DFT results

[r2SCAN] HfCdO₃ in Cmcm, same cell size and shape as CaHfO₃: lowest zone-center optical phonon frequency (negative if imaginary) = 38.86 cm^-1
[N12] tetragonal GaAgS₂, uniaxially strained by -0.75% along [001]: strain-induced change in total energy = 0.175 meV per atom, stress along the uniaxial loading direction (positive for tension) = -0.275 GPa
[r²SCAN+rVV10 with HSE06 band edges] Ba₃As₁₄ in P2₁/c, Ge-for-As substitution, 4e (0.29, 0.5, 0.19) (remark: further charges may be stable): transition level (+/-) above E_v = 0.40 eV, transition level (+/-) below E_c = 1.35 eV
[r²SCAN with HSE06 band edges] β-Ga₂O₃ (001)/Os interface (remark: this method failed its lab check): barrier height Φ_Bn = 1.22 eV, barrier height Φ_Bp = 2.97 eV
[PET-MAD-S 1.6 (machine-learned potential)] CuAuF₆ in R3̄: Hill-averaged shear modulus G_H = 18.33 GPa, VRH-averaged elastic modulus E = 44.43 GPa, C11 = 43.24 GPa, C12 = -0.34 GPa, C13 = 31.14 GPa, C33 = 80.46 GPa
[r²SCAN+U] Li4CrF7 in F-43m: m(Cr) = 2.44 μ_B
[r2SCAN] Ni₄Zr₃Ge₄ in Immm: electrical resistivity at 300 K = 45 μΩ cm
[r2SCAN] Mo₅V₄Ta in P4/mmm: 5d orbital population per Ta atom (occupied states) = 3.9, tantalum 5d band centre (filled states only, Fermi level at zero) = -2.28 eV, 3d orbital population per V atom (occupied states) = 3.9, vanadium 3d band centre (filled states only, Fermi level at zero) = -1.56 eV, 4d orbital population per Mo atom (occupied states) = 5.4, molybdenum 4d band centre (filled states only, Fermi level at zero) = -2.11 eV